DFT results

Calculations on Na3TaF8 (space group C2/c) ((100) in-plane biaxial strain of -1%) with DFT-r2SCAN yield a maximum distance from F to its first-shell neighbors of 2.518 Å and an εzz (z normal to the (100) plane) of 0.761 %.